* Cl₅Cs₃Zn (I4/mcm), CB electrons: HSE06+SOC Seebeck coefficient at 600 K (doping 1e+18 per cm³) -473 μV/K, Seebeck coefficient at 600 K (doping 1e+19 per cm³) -278 μV/K, Seebeck coefficient at 600 K (doping 1e+20 per cm³) -110 μV/K
* Ba₂SrTe₃ (P3̄m1), CB electrons: r²SCAN+SOC Seebeck coefficient at 600 K (doping 1e+18 per cm³) -578 μV/K, Seebeck coefficient at 600 K (doping 1e+19 per cm³) -381 μV/K, Seebeck coefficient at 600 K (doping 1e+20 per cm³) -192 μV/K, Seebeck coefficient at 600 K (doping 1e+21 per cm³) -55 μV/K
* BaSnSr (Pnma), CB electrons: r²SCAN+SOC (remark: The undoped crystal's own electrons and holes change the coefficient by 10 μV/K or more up to 10¹⁹ per cm³ at 600 K and up to 10²⁰ at 900 K, and the second set's often at heavier doping and lower temperature too. Those values hang on the gap, and on giving electrons and holes the same relaxation time. r2SCAN usually makes a gap too narrow. HSE06 gives these bands a gap of 0.33 eV) Seebeck coefficient at 600 K (doping 1e+18 per cm³) -148 μV/K, Seebeck coefficient at 600 K (doping 1e+19 per cm³) -307 μV/K, Seebeck coefficient at 600 K (doping 1e+20 per cm³) -172 μV/K, Seebeck coefficient at 600 K (doping 1e+21 per cm³) -72 μV/K
* Sr4CaO5 (I4/m), holes: HSE06+SOC Seebeck coefficient at 600 K (doping 1e+18 per cm³) 816 μV/K, Seebeck coefficient at 600 K (doping 1e+19 per cm³) 618 μV/K, Seebeck coefficient at 600 K (doping 1e+20 per cm³) 422 μV/K, Seebeck coefficient at 600 K (doping 1e+21 per cm³) 239 μV/K
* KZn4P3 (R-3m), holes: r²SCAN+SOC (remark: The undoped crystal's own electrons and holes change the coefficient by 10 μV/K or more up to 10¹⁸ per cm³ at 600 K and up to 10¹⁹ at 900 K, and the second set's often at heavier doping and lower temperature too. Those values, of which some even have their sign reversed, hang on the gap, and on giving electrons and holes the same relaxation time. r2SCAN usually makes a gap too narrow. HSE06 gives these bands a gap of 1.17 eV) Seebeck coefficient at 600 K (doping 1e+18 per cm³) 553 μV/K, Seebeck coefficient at 600 K (doping 1e+19 per cm³) 393 μV/K, Seebeck coefficient at 600 K (doping 1e+20 per cm³) 201 μV/K, Seebeck coefficient at 600 K (doping 1e+21 per cm³) 50 μV/K
* Ba6Mg7H26 (Immm), holes: r²SCAN+SOC Seebeck coefficient at 600 K (doping 1e+18 per cm³) 678 μV/K, Seebeck coefficient at 600 K (doping 1e+19 per cm³) 480 μV/K, Seebeck coefficient at 600 K (doping 1e+20 per cm³) 280 μV/K, Seebeck coefficient at 600 K (doping 1e+21 per cm³) 73 μV/K
* AuCsS (Cmcm), CB electrons: r²SCAN+SOC Seebeck coefficient at 600 K (doping 1e+18 per cm³) -537 μV/K, Seebeck coefficient at 600 K (doping 1e+19 per cm³) -340 μV/K, Seebeck coefficient at 600 K (doping 1e+20 per cm³) -156 μV/K, Seebeck coefficient at 600 K (doping 1e+21 per cm³) -71 μV/K
* ordered Sn₀.₇₅Ge₀.₂₅Te (R3m), holes: HSE06+SOC Seebeck coefficient at 600 K (doping 1e+18 per cm³) 183 μV/K, Seebeck coefficient at 600 K (doping 1e+19 per cm³) 225 μV/K, Seebeck coefficient at 600 K (doping 1e+20 per cm³) 162 μV/K, Seebeck coefficient at 600 K (doping 1e+21 per cm³) 62 μV/K
* C₂GaTi₃ MAX phase, CB electrons: r²SCAN+SOC (remark: The undoped crystal's own electrons and holes change the coefficient by 10 μV/K or more up to 10²¹ per cm³ at 300 K, up to 10²¹ at 600 K and up to 10²¹ at 900 K, and the second set's often at heavier doping and lower temperature too. Those values, of which some even have their sign reversed, hang on the overlap, and on giving electrons and holes the same relaxation time. r2SCAN can close a real gap. HSE06 gives these bands no gap) Seebeck coefficient at 600 K (doping 1e+18 per cm³) 21 μV/K, Seebeck coefficient at 600 K (doping 1e+19 per cm³) 21 μV/K, Seebeck coefficient at 600 K (doping 1e+20 per cm³) 21 μV/K, Seebeck coefficient at 600 K (doping 1e+21 per cm³) 22 μV/K
* BaLaAgO3 (P21/m), electrons: r²SCAN+SOC Seebeck coefficient at 600 K (doping 1e+18 per cm³) -643 μV/K, Seebeck coefficient at 600 K (doping 1e+19 per cm³) -446 μV/K, Seebeck coefficient at 600 K (doping 1e+20 per cm³) -260 μV/K, Seebeck coefficient at 600 K (doping 1e+21 per cm³) -116 μV/K
* BiHoPd (F4̄3m), CB electrons: HSE06 Seebeck coefficient at 600 K (doping 1e+18 per cm³) 12 μV/K, Seebeck coefficient at 600 K (doping 1e+19 per cm³) -249 μV/K, Seebeck coefficient at 600 K (doping 1e+20 per cm³) -245 μV/K, Seebeck coefficient at 600 K (doping 1e+21 per cm³) -89 μV/K
* LaO₄Ta (Pbca), holes: HSE06+SOC Seebeck coefficient at 600 K (doping 1e+18 per cm³) 723 μV/K, Seebeck coefficient at 600 K (doping 1e+19 per cm³) 525 μV/K, Seebeck coefficient at 600 K (doping 1e+20 per cm³) 335 μV/K, Seebeck coefficient at 600 K (doping 1e+21 per cm³) 170 μV/K
* BN (P6̄m2), CB electrons: HSE06+SOC Seebeck coefficient at 600 K (doping 1e+18 per cm³) -743 μV/K, Seebeck coefficient at 600 K (doping 1e+19 per cm³) -545 μV/K, Seebeck coefficient at 600 K (doping 1e+20 per cm³) -348 μV/K, Seebeck coefficient at 600 K (doping 1e+21 per cm³) -165 μV/K
* CaF₁₂Sb₂ (P1̄), holes: r²SCAN+SOC (remark: The holes are so heavy that they may hop rather than move in bands, which the calculation assumes) Seebeck coefficient at 600 K (doping 1e+18 per cm³) 926 μV/K, Seebeck coefficient at 600 K (doping 1e+19 per cm³) 728 μV/K, Seebeck coefficient at 600 K (doping 1e+20 per cm³) 530 μV/K, Seebeck coefficient at 600 K (doping 1e+21 per cm³) 331 μV/K
* LuTe₂Tl (R3̄m), CB electrons: r²SCAN+SOC (remark: The undoped crystal's own electrons and holes change the coefficient by 10 μV/K or more up to 10¹⁸ per cm³ at 600 K and up to 10¹⁹ at 900 K, and the second set's often at heavier doping and lower temperature too. Those values hang on the gap, and on giving electrons and holes the same relaxation time. r2SCAN usually makes a gap too narrow. HSE06 gives these bands a gap of 0.79 eV) Seebeck coefficient at 600 K (doping 1e+18 per cm³) -642 μV/K, Seebeck coefficient at 600 K (doping 1e+19 per cm³) -480 μV/K, Seebeck coefficient at 600 K (doping 1e+20 per cm³) -284 μV/K, Seebeck coefficient at 600 K (doping 1e+21 per cm³) -105 μV/K
* PtS₄Sn (P2/m), CB electrons: HSE06+SOC Seebeck coefficient at 600 K (doping 1e+18 per cm³) -681 μV/K, Seebeck coefficient at 600 K (doping 1e+19 per cm³) -484 μV/K, Seebeck coefficient at 600 K (doping 1e+20 per cm³) -292 μV/K, Seebeck coefficient at 600 K (doping 1e+21 per cm³) -133 μV/K